CdZn3O4 (space group P3m1), neutral O vacancy, site 1b at 1/3 2/3 0.91, O-rich / r2SCAN / unrelaxed formation energy: 2.69 eV / change of net moment: 0.0 μB